Calculated properties

crystal & functional & remark & film-normal component of the film material's bulk static dielectric tensor & clamped-ion bulk permittivity of the film material in the film thickness direction \\
\hline
film of cubic ZrO$_{2}$(110) on cubic Cu(110) & r2SCAN+rVV10 & this method missed its lab check & 37.8 & 5.33 \\
film of orthorhombic YF$_{3}$(010) on cubic NbN(100) & r2SCAN+rVV10 & this method missed its lab check & 8.93 & 2.59 \\